DFT results

At the r²SCAN+U level, Mn7F16 in C2/m shows an integrated molar absorption coefficient of the strongest IR line of 713 km/mol per formula unit, a summed intensity of all IR-active modes per unit volume of 20.32 km/mol per Å³, a strongest IR peak intensity normalized to the sum of all IR intensities of 11 % and a maximum zone-center phonon frequency without the nonanalytic correction of 610 cm⁻¹.